Calculated properties

Sr₃V₂O₈(011̄5)/CuGaSe₂(103) stack
functional: r2SCAN+rVV10
work of separation: 0.952 J/m2
closest atomic contact across the interface: 1.94 Å
interfacial dipole shift: -1.87 eV

Hf₃C₂N (space group Immm)
functional: r²SCAN
r2SCAN resistivity of a square wire of width 8 nm at room temperature: 18.5 μΩ cm

Zn₃Mg₂SSe₄ (space group R3m), Bi_Mg center (site 2 of 2), 1 in 8
functional: r²SCAN
a-axis lattice constant: 4.035 Å
unit-cell parameter c: 50.76 Å
average distance from the dopant site to its 4 nearest neighbors: 2.873 Å
change in average atomic volume: 1.865 %

Ga₅ZnCo₆ (space group Cmmm)
functional: r²SCAN
remark: metallic, and in good metals electrons carry most of the heat
ratio of bulk modulus to shear modulus: 1.71
P-wave velocity V_P: 5.69 km s⁻¹
shear sound velocity: 3.26 km s⁻¹
mean sound speed: 3.62 km s⁻¹
θ_D: 475 K
minimum lattice thermal conductivity κ_min: 1.3 W/m·K

Cu₂AgAsTe₄ (space group I4̄2m)
functional: r2SCAN+rVV10
root mean square atomic displacement (Te, ∥ c, 298 K): 0.130 Å
root-mean-square displacement of tellurium perpendicular to the c axis at 298 K: 0.123 Å

Mg₂Sn(111)/CsCl(110) junction
functional: r2SCAN+rVV10 with HSE06 band edges
valence band lineup (Mg₂Sn measured from CsCl): 5.09 eV
conduction band lineup (Mg₂Sn measured from CsCl): -1.45 eV

PdNiLaAs₂ (space group I4̄m2)
functional: GGA-PBEsol
volume: 17.9 Å3/atom

FeO (space group C2/c), (111) surface, ending in O over 2 Fe, from the bulk band edges
functional: HSE
surface electron affinity (EA): 1.79 eV

AlICl₆ (space group P2₁), Clᵢ center
functional: r2SCAN+rVV10 with HSE06 band edges
remark: From another starting structure this defect rearranged the whole cell, so a lower form exists, its energies are upper limits, and its levels may be wrong
number of singly occupied orbitals in the +1 charge state: 0.00
number of singly occupied orbitals in the 0 charge state: 1
number of singly occupied orbitals in the -1 charge state: 0.00

Mg3Ga4Al4 (space group Immm)
functional: r²SCAN
shear modulus of elasticity: 11.9 GPa
modulus of elasticity in tension: 33.7 GPa
Poisson's ratio (μ): 0.41
ρ: 3.74 g cm⁻³
K: 63.4 GPa
universal anisotropy index (5G_V/G_R + K_V/K_R − 6): 2.4

ZrIrPdSn (space group F-43m)
functional: r²SCAN
density of states at the Fermi energy including spin-orbit interaction: 0.63 per eV per atom

Fe₂Ba₃Ge₄O₁₄ (space group C2)
functional: r2SCAN+U shifted to the HSE06 gap
refractive index n (λ → ∞): 1.85
high-frequency dielectric constant ε_∞: 3.42
n at 589 nm: 1.89
birefringence in the long-wavelength limit: 0.072
optical anisotropy Δn (589 nm): 0.085
Abbe no.: 30

A15 HgTi₃ (space group Pm3̄n)
functional: SevenNet-0 (machine-learned potential)
wavenumber of the lowest-lying optical phonon at the Brillouin zone centre (negative if imaginary): 66.52 cm⁻¹

VHf₃S₈ (space group C2/m)
functional: r2SCAN+rVV10
net magnetic moment μ: 0.08 μB per atom

CuInZrSeS2 (space group Cmcm)
functional: r²SCAN
electron–LO-phonon coupling constant α_e: 1.82
e⁻ polaron binding energy: 39 meV
polaron mass for electrons: 1.1 m₀
averaged LO-phonon energy E_LO: 22 meV

Nb₃Ge (space group P4₂/n)
functional: Meep, on r2SCAN
image contrast of the mask's dense lines: 93.0 %
reticle-induced offset in best focus between two pitches: 8.0 nm

MnₓCo₁₋ₓPt₃ (x = 0.5) (space group Pm3̄m), disordered solid solution
functional: r²SCAN
alloy formation energy relative to the end members: 7.8 meV per atom
regular-solution interaction parameter: 0.125 eV per shared site
total spin moment per atom: 0.98 μB per atom
ρ: 18.09 g cm⁻³
(V − V_Vegard)/V_Vegard: 0.1 %

TiRbCl₄ (space group C2/c)
functional: HSE
maximum absolute site-projected moment within Ti spheres: 0.81 Bohr magnetons

amorphous Fe₆₃Co₂₆P₁₁ alloy
functional: r²SCAN
remark: a learned potential made the glass
mass density: 7.639 g cm⁻³
average coordination number: 12.505
average bond distance: 2.561 Å
formation energy relative to the pure elements: -0.034 eV/atom

Mo(110) deposited on K-terminated KMgF₃(001)
functional: r2SCAN+rVV10
interface spacing: 3.42 Å

MgF₂(100)/SrO₂(001) junction
functional: r2SCAN+rVV10 with HSE06 band edges
valence band lineup (MgF₂ measured from SrO₂): -5.40 eV
conduction band lineup (MgF₂ measured from SrO₂): -0.478 eV

ScZrPt2 (space group Amm2)
functional: r²SCAN
average Bader charge of Sc: 1.68 e
average Bader charge of Zr: 1.77 e
average Bader charge of Pt: -1.72 e

AuCeBr₆ (space group C2/m)
functional: r2SCAN+rVV10 shifted to the HSE06 gap
theoretical E_onset − E_g: 0.20 eV
direct-transition absorption onset at α = 10 × 10⁴ cm⁻¹: 1.18 eV
direct absorption coefficient at 589 nm: 0.59 per μm
limiting efficiency of a 0.5-micrometre-thick solar cell based on the direct absorption spectrum: 23.0 %

Cu₄LaSr₂O₈ (space group Cmmm)
functional: r²SCAN
g(E_F): 0.15 per eV per atom

La3Ga5NbO14 (space group C2)
functional: r²SCAN
remark: elastically unstable
ρ: 5.88 g cm⁻³

ZnFe₅Sc₂B₂ (space group P4/mbm)
functional: r2SCAN with spin–orbit coupling
spin-only magnetisation: 0.81 T

I4/mmm TaNi2(110) on I41/a SrZnF4(001)
functional: r2SCAN+rVV10
closest atomic contact across the interface: 1.98 Å
interfacial dipole shift: 0.576 eV

Nb₄SrO₆ (101) surface (space group P4/mmm), outermost layer Sr (out of SrNb), subsurface O (out of NbO₂) and NbO₂
functional: r²SCAN
electron work function: 2.13 eV

RhYSi₃ (space group I4mm)
functional: r²SCAN
remark: metallic, and in good metals electrons carry most of the heat
ratio of bulk modulus to shear modulus: 2.17
P-wave velocity V_P: 6.22 km s⁻¹
shear sound velocity: 3.32 km s⁻¹
mean sound speed: 3.71 km s⁻¹
θ_D: 431 K
minimum lattice thermal conductivity κ_min: 1.1 W/m·K

Fe₉Mo₂Zr (space group R3̄m)
functional: r²SCAN
Zr atomic magnetic moment μ(Zr): -0.49 Bohr magnetons
Mo atomic magnetic moment μ(Mo): -0.13 Bohr magnetons

CePdGa3 (space group Cmcm), (101) surface, ending in Ga over CePdGa
functional: r²SCAN
direction-averaged surface stress (tensile positive): 1.7 N/m

Rb3Sm2YTe6 (space group C2/m)
functional: r2SCAN+rVV10
remark: 4f levels left out
E_hull: 1 meV per atom
ρ: 5.20 g cm⁻³